Computed values

HSE06 run on intermetallic Sc4RhCo2Hg (R-3m) finished: density of states within about 0.2 eV of the Fermi level = 0.354 states/eV per atom, spin polarisation near the Fermi level = 17.66 %, largest spin moment on one atom = 1.886 μB
LDA (VWN) run on BaCu2Al (P63/mmc) finished: density of states within about 0.2 eV of the Fermi level = 0.567 states/eV per atom
r2SCAN run on Ga3In2Bi5 (I-4m2), +2.4% biaxial strain in the (100) plane, other dimensions held finished: density of states within about 0.2 eV of the Fermi level = 0.098 states/eV per atom, energy relative to the unstrained cell = 10.85 meV/atom, mean in-plane stress, positive in tension = 1.980 GPa
rSCAN run on beta-AlPt (remark: doubtful: the average over energy may be far from the value at the Fermi level itself, and can even change the other way) finished: density of states within about 0.2 eV of the Fermi level = 0.307 states/eV per atom